crystal; space group; functional; remark; magnetic moment per formula unit [μB]
Zr3Ti2Sn3; P63/mcm; DFT (PBEsol); -; 0.00
orthorhombic Fe1 Sc1 Si2; Pbam; DFT (r2SCAN); -; 0.00
orthorhombic Te5 Ti1; Cmcm; DFT (LDA); -; 0.00
orthorhombic Fe4 O11 Sr4; Cmmm; DFT (PBEsol); other calculations of this phase find no net moment; 14.17
hexagonal C3 Ta4 W1; P63/mmc; DFT (r2SCAN); -; 0.00
rhombohedral B1 Hf2; R-3m; DFT (r2SCAN); -; 0.00
tetragonal Ca3 Cr4 O8 Sr1; P4/mmm; r²SCAN+U; -; 0.00
o-LuFeO3; -; optB88-vdW; in its own antiferromagnetic order; 0.00
cubic Ca1 Co1 Ge3; Pm-3n; DFT (r2SCAN); -; 0.00
monoclinic Br8 Cr1 Na3 Tl3; C2/m; r²SCAN+U+rVV10; -; 4.00
Lu2HfS5; Cmcm; DFT (r2SCAN); -; 0.00
orthorhombic As2 Pd1; Pnnm; DFT (r2SCAN); -; 0.00
trigonal Cu2 F9 K3 Zn1; P-3m1; DFT (r2SCAN); -; 2.00
HgBH3Te; I-4; r²SCAN+rVV10; -; 0.00
tetragonal F7 Ge1 Rb3; P4/mbm; DFT (r2SCAN); -; 0.00
Th7Os3; P63mc; DFT (r2SCAN); -; 0.00